First-principles data

According to hybrid DFT (HSE06), monoclinic Co8OsO4(SO4)7 [#6] (remark: the magnetic order is undecided) has a magnetic moment of 10.00 μB/formula unit.

According to DFT (r2SCAN), tetragonal Mg2FeRh5Si2 [#127] has a magnetic moment of 4.51 μB/formula unit.

At the HISS level, monoclinic FeIr2Ni8 [#12] (remark: another spin order may be lower) shows a magnetic moment of 12.42 μB/formula unit.

At the SCAN level, tetragonal SrCoAsO2 [#123] (remark: another spin order may be lower) shows a magnetic moment of 2.49 μB/formula unit.

According to DFT (r2SCAN), monoclinic Co3Ir7 [#12] has a magnetic moment of 0.00 μB/formula unit.

According to DFT-PBE, tetragonal AgO [#141] has a magnetic moment of 0.00 μB/formula unit.

At the DFT (r2SCAN) level, rhombohedral CrTi2V2S6 [#148] shows a magnetic moment of 6.00 μB/formula unit.

At the revTPSS level, H-phase Ti2AlC shows a magnetic moment of 0.00 μB/formula unit.